Calculated properties

| Compound | Symmetry | Method | Remark | Result |
|---|---|---|---|---|
| Sc4Mn4PbSi3 | I4mm, tetragonal | MACE-MPA-0 (machine-learned potential) | - | volume of the unit cell (24 atoms) 419.8 Å³; volume per atom 17.49 Å³ |
| WBSe3 | R3m, rhombohedral | HSEsol | - | volume of the unit cell (hexagonal axes, Z = 6) 569.7 Å³; volume per atom 18.99 Å³ |
| Sr2InNbO6 | Fm-3m | vdW-DF2 | - | volume of the unit cell 584.6 Å³; number of formula units Z 4 |
| ordered CuAl0.5Ga0.5S2 | I-4, tetragonal | r2SCAN meta-GGA | - | volume of the unit cell (16 atoms) 295.5 Å³ |
| BaPb3Te4 | Cmmm | r2SCAN meta-GGA | - | volume of the unit cell (16 atoms) 595.3 Å³ |
| GdScS3 | Pnma, orthorhombic | HSE06+D3 | - | volume of the unit cell (Z = 4) 410.6 Å³ |
| FeSi-type RuSi | P213 | r2SCAN meta-GGA | - | volume of the unit cell 104.1 Å³; number of formula units Z 4 |
| ordered Cd0.25Zn0.75S | Cm, monoclinic | DFT-LDA | - | volume of the unit cell 315.8 Å³; number of atoms in the cell 16; volume per atom 19.74 Å³ |
| BaPd | R-3m, rhombohedral | LAK | - | volume of the unit cell (hexagonal axes) 495.1 Å³; number of atoms in the cell 12; volume per atom 41.26 Å³ |
| SrZnO2 | Pnma | r2SCAN meta-GGA | - | volume of the unit cell (16 atoms) 220.0 Å³; volume per atom 13.75 Å³ |
| W2Al3C5 | R-3m | PET-OMat-S (machine-learned potential) | - | volume of the unit cell (hexagonal axes, Z = 3) 304.5 Å³; volume per atom 10.15 Å³ |
| Sb2TeSe5 | Cmcm | r2SCAN+rVV10 | - | volume of the unit cell (32 atoms) 1015 Å³ |
| ThNiRhGa2 | P4/nmm, tetragonal | r2SCAN meta-GGA | - | volume of the unit cell (10 atoms) 174.4 Å³ |
| Ca6SSe3Te2 | C2/m | HSE06 hybrid DFT | - | volume of the unit cell 667.6 Å³; number of atoms in the cell 24 |
| MgFe3AlZrO9 | P3c1, trigonal | r2SCAN meta-GGA | - | volume of the unit cell (30 atoms) 318.9 Å³; volume per atom 10.63 Å³ |
| VFePd4 | Cmmm, orthorhombic | r2SCAN meta-GGA | doubtful | volume of the unit cell (Z = 2) 171.8 Å³ |